{"compound": "Ga2AlP3", "space_group": "Cm", "system": "-1% biaxial strain in the (010) plane", "method": "r2SCAN", "distance from Al to its farthest first-shell neighbor [Å]": 2.358, "strain along the (010) plane normal [%]": 0.593}